Computed values

Ag3Sc3HfS8 [C2/m] by r²SCAN -> theoretical band gap 1.34 eV